orthorhombic MnFeAl12 [Amm2]; r2SCAN meta-GGA; mean Bader basin volume (Mn) 30.0 Å³; mean Bader basin volume (Fe) 31.3 Å³; mean Bader basin volume (Al) 12.2 Å³
trigonal CsTlHfBr6 [P-31c]; r2SCAN+rVV10; mean Bader basin volume (Cs) 39.4 Å³; mean Bader basin volume (Tl) 34.3 Å³; mean Bader basin volume (Hf) 12.5 Å³; mean Bader basin volume (Br) 41.2 Å³
orthorhombic LaYCuSi3 [Fmmm]; r2SCAN meta-GGA; mean Bader basin volume (La) 21.7 Å³; mean Bader basin volume (Y) 16.5 Å³; mean Bader basin volume (Cu) 17.5 Å³; mean Bader basin volume (Si) 21.7 Å³
SnAs2 [Pbam]; r2SCAN+rVV10; mean Bader basin volume (Sn) 23.4 Å³; mean Bader basin volume (As) 28.9 Å³
Sc5NiRu4 [P4/mmm]; r2SCAN meta-GGA; mean Bader basin volume (Sc) 10.2 Å³; mean Bader basin volume (Ni) 19.8 Å³; mean Bader basin volume (Ru) 22.7 Å³
monoclinic La2AuGa2 [C2/m]; r2SCAN meta-GGA; mean Bader basin volume (La) 24.5 Å³; mean Bader basin volume (Au) 28.2 Å³; mean Bader basin volume (Ga) 25.1 Å³
cubic Nb3Co3N [Fd-3m]; r2SCAN meta-GGA; mean Bader basin volume (Nb) 13.9 Å³; mean Bader basin volume (Co) 12.8 Å³; mean Bader basin volume (N) 9.7 Å³
hexagonal Sc6FeTe2 [P-62m]; r2SCAN meta-GGA; mean Bader basin volume (Sc) 14.5 Å³; mean Bader basin volume (Fe) 36.5 Å³; mean Bader basin volume (Te) 37.5 Å³
SrRuZn3 [Pm-3m]; r2SCAN meta-GGA; mean Bader basin volume (Sr) 20.8 Å³; mean Bader basin volume (Ru) 23.0 Å³; mean Bader basin volume (Zn) 22.1 Å³
TeSe [Fddd]; r2SCAN+rVV10; mean Bader basin volume (Te) 40.7 Å³; mean Bader basin volume (Se) 36.5 Å³
tetragonal YPd6In [P4/mmm]; r2SCAN meta-GGA; mean Bader basin volume (Y) 13.1 Å³; mean Bader basin volume (Pd) 17.5 Å³; mean Bader basin volume (In) 14.8 Å³
monoclinic Ca4EuO(BO3)3 [Cm]; r2SCAN meta-GGA; mean Bader basin volume (Ca) 11.8 Å³; mean Bader basin volume (Eu) 15.4 Å³; mean Bader basin volume (B) 1.6 Å³; mean Bader basin volume (O) 15.8 Å³
C21H14BrNO [P-1]; r2SCAN+rVV10; mean Bader basin volume (C) 10.3 Å³; mean Bader basin volume (H) 6.5 Å³; mean Bader basin volume (O) 12.3 Å³; mean Bader basin volume (N) 22.0 Å³; mean Bader basin volume (Br) 36.3 Å³
monoclinic BaO2 [C2/c]; r2SCAN meta-GGA; mean Bader basin volume (Ba) 22.8 Å³; mean Bader basin volume (O) 13.4 Å³
KCrP2Se7 [C2]; r2SCAN+rVV10; mean Bader basin volume (K) 23.8 Å³; mean Bader basin volume (Cr) 10.8 Å³; mean Bader basin volume (P) 15.1 Å³; mean Bader basin volume (Se) 32.9 Å³
ZrPdCu2 [Cmcm]; r2SCAN meta-GGA; mean Bader basin volume (Zr) 13.1 Å³; mean Bader basin volume (Pd) 18.6 Å³; mean Bader basin volume (Cu) 13.7 Å³
Fe3Co [C2/m]; r2SCAN meta-GGA; mean Bader basin volume (Fe) 11.4 Å³; mean Bader basin volume (Co) 11.8 Å³
orthorhombic TiCu5 [Cmmm]; r2SCAN meta-GGA; mean Bader basin volume (Ti) 9.7 Å³; mean Bader basin volume (Cu) 12.9 Å³
orthorhombic Y3AlGe2 [Pnma]; r2SCAN meta-GGA; mean Bader basin volume (Y) 18.2 Å³; mean Bader basin volume (Al) 17.6 Å³; mean Bader basin volume (Ge) 34.5 Å³
orthorhombic CrNiAl12 [Amm2]; r2SCAN meta-GGA; mean Bader basin volume (Cr) 23.8 Å³; mean Bader basin volume (Ni) 27.1 Å³; mean Bader basin volume (Al) 13.4 Å³
Y2Ni12P7 [P-3]; r2SCAN meta-GGA; mean Bader basin volume (Y) 13.4 Å³; mean Bader basin volume (Ni) 10.8 Å³; mean Bader basin volume (P) 14.6 Å³
PdAu2Ga3 [Pmc21]; r2SCAN meta-GGA; mean Bader basin volume (Pd) 17.9 Å³; mean Bader basin volume (Au) 20.9 Å³; mean Bader basin volume (Ga) 13.6 Å³
Ra3Sb2S8 [P-3m1]; r2SCAN+rVV10; mean Bader basin volume (Ra) 31.6 Å³; mean Bader basin volume (Sb) 17.7 Å³; mean Bader basin volume (S) 32.0 Å³
orthorhombic YSc2Se4 [Cmcm]; r2SCAN meta-GGA; mean Bader basin volume (Y) 15.7 Å³; mean Bader basin volume (Sc) 11.1 Å³; mean Bader basin volume (Se) 31.3 Å³